compound & symmetry & functional & result \\
\hline
Be2H7Li2Rb & Pnma & r2SCAN meta-GGA & magnitude of the Li quadrupole coupling constant 0.058 MHz; highest pure quadrupole resonance frequency of lithium 0.031 MHz; EFG Vzz (Be) 0.38 ×10²¹ V/m²; ηQ(Be) 0.55; magnitude of the Be quadrupole coupling constant 0.485 MHz; highest pure quadrupole resonance frequency of beryllium 0.254 MHz \\
RbSbH2Br8 & P-1 & r2SCAN+rVV10 & magnitude of the Sb quadrupole coupling constant 35.7 MHz; highest pure quadrupole resonance frequency of antimony 10.2 MHz; EFG Vzz (H) 1.63 ×10²¹ V/m²; ηQ(H) 0.02; magnitude of the H quadrupole coupling constant 0.113 MHz; highest pure quadrupole resonance frequency of hydrogen 0.085 MHz \\
CaIn2Mg5 & Immm & r2SCAN meta-GGA & magnitude of the In quadrupole coupling constant 235 MHz; highest pure quadrupole resonance frequency of indium 39.2 MHz \\
Ca2MgNiSr & P4/mmm & r2SCAN meta-GGA & magnitude of the Ca quadrupole coupling constant 3.24 MHz; highest pure quadrupole resonance frequency of calcium 0.694 MHz; EFG Vzz (Mg) -2.67 ×10²¹ V/m²; ηQ(Mg) 0.00; magnitude of the Mg quadrupole coupling constant 12.9 MHz; highest pure quadrupole resonance frequency of magnesium 3.86 MHz \\